r2SCAN+rVV10 run on tetragonal Cs3RbH4 (space group I4/mmm) finished: theoretical energy band gap = 2.47 eV
DFT-HSE06 run on rhombohedral KAsF6 (space group R-3) finished: theoretical energy band gap = 8.15 eV
HSE06+D3(BJ) run on triclinic C2H7N3O2 (space group P-1), at a pressure of 4 GPa finished: theoretical energy band gap = 5.00 eV
DFT-HSE06 run on tetragonal Rb2RaU2O7 (space group I4/mmm) finished: theoretical energy band gap = 3.76 eV
HSE06+D3(BJ) run on triclinic C9H4Cl3IO (space group P-1) finished: theoretical energy band gap = 4.39 eV
DFT-PBEsol run on tetragonal Ti2NbRu3 (110) surface (space group P4/mmm), t_film = 8.7 Å finished: theoretical energy band gap = 0.00 eV
DFT-HSE06 run on Y7RuI12 (space group R-3) finished: theoretical energy band gap = 0.29 eV
optB88-vdW run on Y2LiSb4 (space group P-4m2) finished: theoretical energy band gap = 0.00 eV
DFT-r2SCAN run on orthorhombic VNiAs (space group Pnma) finished: theoretical energy band gap = 0.00 eV
DFT-r2SCAN run on half-Heusler TiNiGe finished: theoretical energy band gap = 0.75 eV
DFT-HSE06 run on hexagonal NbGeH (space group P-6m2) finished: theoretical energy band gap = 0.00 eV
DFT-r2SCAN run on rhombohedral Ni3RhSe6 (space group R3) finished: theoretical energy band gap = 0.00 eV
HSE03 run on orthorhombic Fe5Ni6Al (space group Immm) finished: theoretical energy band gap = 0.00 eV
DFT-HSE06 run on rhombohedral Pb2ScOsO6 (space group R3) finished: theoretical energy band gap = 2.37 eV
WC run on orthorhombic Sb4SeTe5 (space group Imm2) finished: theoretical energy band gap = 0.00 eV
MS2 run on tetragonal Mg3ZnO4 (space group P4/nmm), biaxially strained by -2.25% in the (001) plane finished: theoretical energy band gap = 2.69 eV
DFT-HSE06 run on triclinic KCu2OsBr8 (space group P-1) finished: theoretical energy band gap = 0.88 eV
LC-ωPBE run on 1T-ZrS2 (space group P-3m1), on the r2SCAN+rVV10 structure finished: theoretical energy band gap = 6.33 eV; vs observed: band gap 1.68 eV (n-type)
DFT-HSE06 run on tetragonal Rb2CuBr4 (space group P4/mmm) finished: theoretical energy band gap = 2.22 eV
AM05 run on tetragonal AgCuCdSnSe4 (space group I-4) finished: theoretical energy band gap = 0.00 eV
DFT-HSE06 run on AgSbTe2 (space group R-3m) finished: theoretical energy band gap = 0.00 eV; vs observed: AgSbTe2 (rocksalt, Fm-3m): band gap 0.01 eV
PBEsol+SOC run on cubic CrFeCoPb (space group F-43m) finished: theoretical energy band gap = 0.00 eV
HSE06+D3(BJ) run on monoclinic CuSnO2 (space group C2/m), -4.5% biaxial strain parallel to (010), zero out-of-plane strain finished: theoretical energy band gap = 1.75 eV
DFT-PBEsol run on tetragonal TiAgAl2 (space group P4mm) finished: theoretical energy band gap = 0.00 eV